DFT results

In6ReO12 [R-3], gap: own, wavelength: 248, period: 100, width: 30, height: 150 / r2SCAN, with independent particles / film n at 248 nm: 1.87 / Im(ñ) of the film at 248 nm: 0.64